compound, space group, theory, energy above the convex hull [meV per atom], cohesive energy [eV atom⁻¹], D_calc [g/cm³], DFT+SOC formation energy [eV atom⁻¹]
tetragonal LiCuPu2O2Se2, #115, r2SCAN, 10, 5.05, 8.96, -2.201